DFT results

BaMg2P2 in P-3m1, no. 164, 600 K by r2SCAN+rVV10 → frequency below which phonons contribute 50% of κL in 100 nm grains 77 1/cm, frequency below which phonons contribute 90% of κL in 100 nm grains 211 1/cm
ordered Mg0.75Zn0.25O in P-43m, no. 215, 300 K by r2SCAN → frequency below which phonons contribute 50% of κL in 100 nm grains 160 1/cm, frequency below which phonons contribute 90% of κL in 100 nm grains 304 1/cm
FeNbTe3 in P21/m, at 600 K by r2SCAN+rVV10 → frequency below which phonons contribute 50% of κL in 100 nm grains 46 1/cm, frequency below which phonons contribute 90% of κL in 100 nm grains 84 1/cm
ZnNiTiO4 in Imma, no. 74, 300 K by r2SCAN+U → frequency below which phonons contribute 50% of κL in 100 nm grains 91 1/cm, frequency below which phonons contribute 90% of κL in 100 nm grains 275 1/cm
Ca4(CN2)N2 in Pnma, at 300 K by r2SCAN → frequency below which phonons contribute 50% of κL in 100 nm grains 105 1/cm, frequency below which phonons contribute 90% of κL in 100 nm grains 264 1/cm
hexagonal Ga2S3 in P61, at 300 K by r2SCAN → frequency below which phonons contribute 50% of κL in 100 nm grains 52 1/cm, frequency below which phonons contribute 90% of κL in 100 nm grains 104 1/cm
Ba3Sc2Bi4 in C2/m, no. 12, 300 K by r2SCAN+rVV10 → frequency below which phonons contribute 50% of κL in 100 nm grains 39 1/cm, frequency below which phonons contribute 90% of κL in 100 nm grains 173 1/cm
Ru2SbAs3 in Pm, at 600 K by r2SCAN → frequency below which phonons contribute 50% of κL in 100 nm grains 114 1/cm, frequency below which phonons contribute 90% of κL in 100 nm grains 195 1/cm
LiLuW2O8 in P2/c, no. 13, 300 K by r2SCAN → frequency below which phonons contribute 50% of κL in 100 nm grains 64 1/cm, frequency below which phonons contribute 90% of κL in 100 nm grains 351 1/cm
SrCaPb in Pnma, no. 62, 600 K by r2SCAN → frequency below which phonons contribute 50% of κL in 100 nm grains 37 1/cm, frequency below which phonons contribute 90% of κL in 100 nm grains 67 1/cm
AgB3O5 in Pna2_1, no. 33, 600 K by r2SCAN → frequency below which phonons contribute 50% of κL in 100 nm grains 315 1/cm, frequency below which phonons contribute 90% of κL in 100 nm grains 888 1/cm
Mn3Si2Te6 (manganese silicon telluride) in P-31c, no. 163, 600 K by r2SCAN+rVV10 → frequency below which phonons contribute 50% of κL in 100 nm grains 37 1/cm, frequency below which phonons contribute 90% of κL in 100 nm grains 83 1/cm
BaNiF5 in P2_12_12_1, no. 19, 300 K by r2SCAN+U → frequency below which phonons contribute 50% of κL in 100 nm grains 49 1/cm, frequency below which phonons contribute 90% of κL in 100 nm grains 106 1/cm
LiNbO2 in R3m, at 300 K by r2SCAN → frequency below which phonons contribute 50% of κL in 100 nm grains 172 1/cm, frequency below which phonons contribute 90% of κL in 100 nm grains 311 1/cm
ZnIn2Te2Se2 in P1, no. 1, 300 K by r2SCAN+rVV10 → frequency below which phonons contribute 50% of κL in 100 nm grains 37 1/cm, frequency below which phonons contribute 90% of κL in 100 nm grains 66 1/cm
BaAl2GeS6 in P1, no. 1, 300 K by r2SCAN → frequency below which phonons contribute 50% of κL in 100 nm grains 50 1/cm, frequency below which phonons contribute 90% of κL in 100 nm grains 228 1/cm